[r²SCAN] RhCu3Pd2 in P4/mmm (remark: another spin order may be lower): total magnetic moment per formula unit = 1.03 μB
[r²SCAN] tetragonal LiAu3 in I4/mmm, No. 139: total magnetic moment per formula unit = 0.00 μB
[r2SCAN+U] tetragonal Mg2MnF6 in P4_2/mnm, No. 136 (remark: the magnetic order is undecided): total magnetic moment per formula unit = 5.00 μB
[PBE+U] orthorhombic K2NiSi2O6 in Fdd2, No. 43 (remark: another spin order may be lower): total magnetic moment per formula unit = 2.00 μB
[HSE06] BaNb8O14 in Pbam: total magnetic moment per formula unit = 0.00 μB
[r²SCAN] orthorhombic Ca6Au2In in Immm, No. 71: total magnetic moment per formula unit = 0.1 μB
[r²SCAN] orthorhombic Co3NiSiGe in Pmn2_1, No. 31 (remark: another spin order may be lower): total magnetic moment per formula unit = 2.80 μB
[r²SCAN] orthorhombic La3N2Se in Cmcm, No. 63: total magnetic moment per formula unit = 0.89 μB
[r²SCAN] orthorhombic MnRhAs in Pnma, No. 62: total magnetic moment per formula unit = 3.77 μB
[r²SCAN] monoclinic Hf5ZrC4 in C2/m, No. 12: total magnetic moment per formula unit = 0.00 μB
[r2SCAN+D4] monoclinic P4S3Br2 in Cm, No. 8: total magnetic moment per formula unit = 0.00 μB
[r2SCAN+rVV10] orthorhombic WSe3 in Ama2, No. 40: total magnetic moment per formula unit = 0.00 μB
[r²SCAN] Ni2In-type MnFeGe (remark: other calculations of this phase find no net moment): total magnetic moment per formula unit = 5.85 μB
[r2SCAN+rVV10] tetragonal LiGaGeSe4 in I-4, No. 82: total magnetic moment per formula unit = 0.00 μB
[HSE06] tetragonal CdFeSn in P4/nmm, No. 129: total magnetic moment per formula unit = 0.00 μB
[r²SCAN] rhombohedral Ca3ScCrO6 in R-3c, No. 167: total magnetic moment per formula unit = 0.00 μB
[r²SCAN] NiN2 in Pnnm (remark: the magnetic order is undecided): total magnetic moment per formula unit = 0.17 μB
[r²SCAN] hexagonal AuZn5 in P-62m, No. 189: total magnetic moment per formula unit = 0.00 μB
[r2SCAN+rVV10] monoclinic Pb2Ti3O8 in C2/m, No. 12: total magnetic moment per formula unit = 0.00 μB
[r²SCAN] tetragonal Ni2FePt in P4/mmm, No. 123: total magnetic moment per formula unit = 5.29 μB
[r²SCAN] rhombohedral PbZrO3 in R3m, No. 160: total magnetic moment per formula unit = 0.00 μB
[r²SCAN] hexagonal ZrFe6Ge6 in P6/mmm, No. 191: total magnetic moment per formula unit = 0.00 μB
[r²SCAN] tetragonal LiTlMgGeSe4 in I-4, No. 82: total magnetic moment per formula unit = 0.00 μB
[r²SCAN] triclinic InZr2TaO8 in P-1, No. 2: total magnetic moment per formula unit = 0.00 μB
[r²SCAN] rhombohedral Ba2Rh3Pt in R-3m, No. 166 (remark: the magnetic order is undecided): total magnetic moment per formula unit = 0.57 μB
[LDA] rhombohedral Pu2Zn3Ga in R-3m, No. 166 (remark: another spin order may be lower): total magnetic moment per formula unit = 10.69 μB
[rev-vdW-DF2] triclinic Na7LiPt8As8S16 in P1, No. 1: total magnetic moment per formula unit = 0.00 μB
[r2SCAN0] triclinic Sr8LaZr7O24 in P-1, No. 2 (remark: the magnetic order is undecided): total magnetic moment per formula unit = 1.00 μB
[r²SCAN] monoclinic Hf3SnO8 in P2, No. 3: total magnetic moment per formula unit = 0.00 μB
[PBEsol] Co3BeSi4 in P4/mmm (remark: the magnetic order is undecided): total magnetic moment per formula unit = 0.18 μB
[r2SCAN+rVV10] orthorhombic Ir2OSe2 in Pbcn, No. 60: total magnetic moment per formula unit = 0.00 μB
[r2SCAN+rVV10] monoclinic BiP2O6F in P2_1/c, No. 14: total magnetic moment per formula unit = 0.00 μB